DFT results

Q: What does DFT (r2SCAN) give for Li3NpSn2Se6 (C2/m)?
A: The nearest neighbours (Li–Se) is 2.81 Å, the nearest neighbours (Np–Se) is 2.82 Å and the nearest neighbours (Sn–Se) is 2.90 Å.

Q: What does DFT (r2SCAN) give for intermetallic TaV2Mn3 (#123)?
A: The nearest neighbours (V–Mn) is 2.54 Å and the nearest neighbours (Ta–Mn) is 2.77 Å.